Simulation summary

| crystal | space group | case | theory | remark | result | observed |
|---|---|---|---|---|---|---|
| triclinic Cl6 Fe1 K3 Na1 | P1̄ | - | r²SCAN+U+rVV10 | - | calculated density 1.80 g/cm^3; energy above the lowest-energy combination of other phases 102 meV atom⁻¹ | Cl6 Fe1 K3 Na1 (rinneite, R-3c): density = 2.35 g/cm³ (specific gravity) |
| TlHoS2 | R-3m | temperature: 300, carriers: holes, doping: 19 | AMSET in r²SCAN with spin-orbit coupling | - | p-type carrier mobility at 300 K computed with AMSET 47 cm²/(V s); AMSET-predicted Seebeck coefficient α at n_h = 10¹⁹ cm⁻³ and T = 300 K 177 μV/K; p-type PF_max (AMSET, 300 K) 5.8 μW/(cm K²) | - |
| rhombohedral Cr1 Ga1 O6 V2 | R3 | start: r²SCAN | G₀W₀@r²SCAN | - | energy separation between spin-up and spin-down conduction band edges from one-shot GW on r2SCAN 1.33 eV; quasiparticle spin splitting of the VB edge in r²SCAN-based G_0W_0 1.44 eV | - |
| trigonal ordered Hf₀.₂₅Zr₀.₇₅Se₂ | P3̄m1 | nanosheet, 3-layer | PET-OMAD-S+D3(BJ) (machine-learned potential) | - | cleavage energy E_cl 0.79 J/m² | - |
| monoclinic Pd3 S4 Se2 | C2/c | - | HSE06 | - | theoretical band gap 1.80 eV | - |
| β-LiAl | Fd3̄m | biaxially strained by +1% in the (001) plane | r2SCAN | - | DOS near E_F (about ±0.2 eV) 0.134 states/eV per atom; free-carrier plasma energy averaged over all directions 2.542 eV; intraband plasma frequency ω_p (E ∥ ab) 2.695 eV; bare c-axis plasma frequency ω_p,c 2.207 eV; ρ_0λ averaged over transport directions 45.14 10⁻¹⁶ Ω m²; ρλ figure of merit for basal-plane transport 40.45 10⁻¹⁶ Ω m² | - |
| tetragonal Mo1 Pd3 | I4/mmm | - | PBEsol | - | c13 190.9 GPa; c33 343.0 GPa; c44 140.1 GPa; free-carrier plasma energy averaged over all directions 4.697 eV; intraband plasma frequency ω_p (E ∥ ab) 5.366 eV; bare c-axis plasma frequency ω_p,c 2.934 eV | - |
| TiB | Pnma | - | LDA | - | DOS near E_F (about ±0.2 eV) 0.508 states/eV per atom | - |
| AsPO4 | P21 | - | DD-r²SCANH with spin-orbit coupling | - | theoretical band gap 7.22 eV | - |
| tetragonal Al1 Cu1 Hf2 | P4/mmm | in the unit cell of Ti₂CuAl | PBEsol | - | ⟨d_NN⟩ 2.700 angstrom; average Hf-site bond length (12 nearest neighbors) 2.753 angstrom | - |
| 1.4 um Al₄As₃Sb (dopant conc. 3E+16 cm-3) | - | - | VASP (mBJ) | - | breakdown voltage V_B 46.0 V; threshold for impact ionisation by electrons 3.15 eV; electron drift velocity at the onset of breakdown 0.595 10⁷ cm/s | - |
| orthorhombic La1 O3 V1 | Pnma | - | r²SCAN+U | - | calculated density 6.50 g/cm^3; energy above the lowest-energy combination of other phases -62 meV atom⁻¹ | - |
| trigonal As1 Ge1 K1 | P3m1 | - | HSE06 | - | theoretical band gap 0.79 eV | - |
| rhombohedral Ca4 O5 V1 | R3̄m | - | r²SCAN+U | - | calculated density 3.76 g/cm^3; energy above the lowest-energy combination of other phases 19 meV atom⁻¹ | - |
| fcc Au | - | - | PBEsol | doubtful | ν_VRH 0.435; speed of sound (longitudinal, polycrystalline) 3.280 km s⁻¹ | Poisson's ratio = 0.44 (fcc), longitudinal speed of sound = 3.24 km/s (approximate) |
| cubic Ca1 F2 | Fm3̄m | - | WC | - | orientationally averaged effective hole mass (harmonic average) 1.918 m₀ | - |